DFT results

At the DFT (r2SCAN) level, Mo$_3$Cr in Fm-3m shows a majority-minus-minority spin polarisation of the current of -13 %, an ω$_p$,min over all directions of 5.43 eV, an intraband plasma frequency maximised over crystal directions of 5.43 eV, a ρλ figure of merit of 10.4 10⁻¹⁶ Ω m², a resistivity–mean free path product along the most favorable axis of 10.4 10⁻¹⁶ Ω m² and a worst-axis ρλ product of 10.4 10⁻¹⁶ Ω m².
According to r²SCAN+rVV10, InSn$_2$Te$_3$ in P-3m1 has a majority-minus-minority spin polarisation of the current of 0.00 %, a v$_F$ (rms) of 7.38 10⁵ m/s, an ω$_p$,min over all directions of 3.65 eV, a ρλ figure of merit of 26.6 10⁻¹⁶ Ω m², a resistivity–mean free path product along the most favorable axis of 23.5 10⁻¹⁶ Ω m² and a worst-axis ρλ product of 28.5 10⁻¹⁶ Ω m².
According to DFT (r2SCAN), Ni$_2$Se in Cmcm has a majority-minus-minority spin polarisation of the current of 46 %, an ω$_p$,min over all directions of 1.65 eV, an intraband plasma frequency maximised over crystal directions of 4.07 eV, a ρλ figure of merit of 15.5 10⁻¹⁶ Ω m², a resistivity–mean free path product along the most favorable axis of 10.2 10⁻¹⁶ Ω m² and a worst-axis ρλ product of 57.7 10⁻¹⁶ Ω m².
According to r²SCAN+rVV10, NaHf$_4$S$_7$ in R3m has a majority-minus-minority spin polarisation of the current of 0.00 %, a v$_F$ (rms) of 6.29 10⁵ m/s, an ω$_p$,min over all directions of 0.38 eV, a ρλ figure of merit of 28.8 10⁻¹⁶ Ω m², a resistivity–mean free path product along the most favorable axis of 19.3 10⁻¹⁶ Ω m² and a plasma frequency for light polarized along a of 4.12 eV.
According to DFT (r2SCAN), YFe$_2$Al$_{10}$ in Cmcm has a majority-minus-minority spin polarisation of the current of 0.00 %, an ω$_p$,min over all directions of 1.01 eV, an intraband plasma frequency maximised over crystal directions of 1.96 eV, a ρλ figure of merit of 50.0 10⁻¹⁶ Ω m², a resistivity–mean free path product along the most favorable axis of 32.6 10⁻¹⁶ Ω m² and a worst-axis ρλ product of 95.8 10⁻¹⁶ Ω m².
According to r²SCAN+rVV10, Ba2MgTaO6 in Fm-3m has a majority-minus-minority spin polarisation of the current of -100 %, a v$_F$ (rms) of 1.92 10⁵ m/s, an ω$_p$,min over all directions of 1.84 eV, a ρλ figure of merit of 28.7 10⁻¹⁶ Ω m², a resistivity–mean free path product along the most favorable axis of 28.7 10⁻¹⁶ Ω m² and a worst-axis ρλ product of 28.7 10⁻¹⁶ Ω m².